compound, symmetry, theory, max. AM spin splitting [eV], mean altermagnetic band splitting [eV], stabilization energy of the best altermagnetic state over the best non-altermagnetic state [meV per magnetic atom]
cobaltic fluoride, No. 15, r2SCAN+U, 0.27, 0.061, 34.6
calcite-type FeBO3, R-3c, r2SCAN+U, 0.34, 0.057, 38.2